DFT results

BrILu2STe in P21/m, monoclinic by HSE -> magnetic moment per formula unit 0.00 μB
Al2HfV in P4/mmm, tetragonal by r²SCAN -> magnetic moment per formula unit 0.00 μB
MnTiN2 in I-42d by r²SCAN -> magnetic moment per formula unit 0.00 μB
BiCo3Sn in Pnma, orthorhombic by r²SCAN+rVV10 -> magnetic moment per formula unit 4.0 μB